Simulation summary

Fm-3m VN(100) on Fm-3m Na2Se(111) was studied in r²SCAN+rVV10 (remark: this method failed a lab check: work of separation), where its work of separation equals 0.42 J/m².
Within r²SCAN, hexagonal Ba₂CuNiP₂ (space group P-6m2, no. 187) is found to have an electrons per atom (filled shells, Ba 5p) of 6.0, a band centre from the Fermi level (filled shells, Ba 5p) of -13.40 eV, an electrons per atom (filled shells, Ni 3d) of 9.0, a band centre from the Fermi level (filled shells, Ni 3d) of -1.38 eV, an electrons per atom (filled shells, Cu 3d) of 9.7 and a band centre from the Fermi level (filled shells, Cu 3d) of -2.95 eV.
Within HSE, an Al substitutional on Zr in rhombohedral barium zirconium oxide (BaZrO₃) (space group R-3c, no. 167) is found to have a transition level above valence band (+2/+1) of 0.41 eV, a transition level below conduction band (+2/+1) of 4.29 eV, a transition level above valence band (+1/-1) of 0.97 eV and a transition level below conduction band (+1/-1) of 3.74 eV.
Within r²SCAN, tetragonal InO₈V₂Y (space group I-4m2, no. 119) is found to have an energy of formation of -2.7 eV per atom.